crystal & space group & functional & result \\
\hline
La₆Sn₃N₂ & I4/mmm, tetragonal & DFT-PBEsol & cell volume 630.9 Å³; number of atoms in the cell 22; volume per atom 28.68 Å³ \\
TlGa₃AlAs₅ & R3m, rhombohedral & DFT-r2SCAN & cell volume (hexagonal axes, Z = 3) 727.3 Å³; volume per atom 24.24 Å³ \\
body-centered cubic elemental tin & - & mBEEF & cell volume (2 atoms) 51.65 Å³; volume per atom 25.83 Å³ \\
lithium metaaluminate (LiAlO₂) & R3̄m, rhombohedral & DFT-HSE06 & cell volume (hexagonal axes) 116.0 Å³; number of atoms in the cell 12 \\
Nb₂W₂S₅Te₂Se & Pm, monoclinic & r2SCAN+D3(BJ) & cell volume (12 atoms) 253.1 Å³ \\
Hg2PoTe & P4/mmm & MS-B86bl & cell volume (4 atoms) 114.9 Å³; volume per atom 28.73 Å³ \\
Au₄In₃Sn₂Sb & P3m1, trigonal & SevenNet-l3i5 (machine-learned potential) & cell volume 248.9 Å³; number of atoms in the cell 10; volume per atom 24.89 Å³ \\
Nb₅Si & Cmmm, orthorhombic & DFT-HSE06 & cell volume 204.5 Å³; number of atoms in the cell 12 \\
ZnGeN2 & I-42d & DFT-PBEsol & cell volume (Z = 4) 180.6 Å³ \\
CaSbS₂F & P4/nmm, tetragonal & PET-MAD-S 1.6+D3(BJ) (machine-learned potential) & cell volume 202.8 Å³; number of atoms in the cell 10 \\
HgGeSe & Pmn2₁, orthorhombic & DFT (LDA) & cell volume (Z = 2) 142.0 Å³; volume per atom 23.66 Å³ \\
HfTiTaFe & Fmmm, orthorhombic & MACE-MPA-0 (machine-learned potential) & cell volume (32 atoms) 533.5 Å³ \\
Ge2Si & I4/mmm & PW91 & cell volume (6 atoms) 114.0 Å³; volume per atom 19.00 Å³ \\
rock-salt barium monotelluride & - & DFT (LDA) & cell volume (Z = 4) 324.5 Å³; volume per atom 40.56 Å³ \\
BaSrW₂O₆ & P4/mmm, tetragonal & DFT-PBEsol & cell volume 128.2 Å³; number of formula units Z 1; volume per atom 12.82 Å³ \\
DyFe₄Cd₂ & I4/mcm, tetragonal & DFT-PBE & cell volume (Z = 4) 493.1 Å³ \\
MoRhSi & Pnma & DFT-r2SCAN & cell volume 167.3 Å³; number of formula units Z 4 \\
Bi₂In₂Te₃Se₂ & R3̄m, rhombohedral & r2SCAN+rVV10 & cell volume (hexagonal axes, 27 atoms) 882.6 Å³ \\
Li₂VOF₃ & P4₁, tetragonal & PBE+U & cell volume 305.8 Å³; number of formula units Z 4 \\
CSiO₄ & R3̄m, rhombohedral & DFT-PBE & cell volume (hexagonal axes) 489.1 Å³; number of atoms in the cell 36 \\
hexagonal Sb₂Te & - & HSE06+D3(BJ) & cell volume (Z = 3) 266.3 Å³ \\
Ta7Ni6 & R-3m & DFT-PBEsol & cell volume (hexagonal axes) 547.8 Å³; number of formula units Z 3 \\
Ag₃Sn & I4/mmm, tetragonal & DFT-PBEsol & cell volume 145.5 Å³; number of formula units Z 2 \\
ZnGaSnSb3 & Imm2 & DFT-PBEsol & cell volume 363.5 Å³; number of formula units Z 2 \\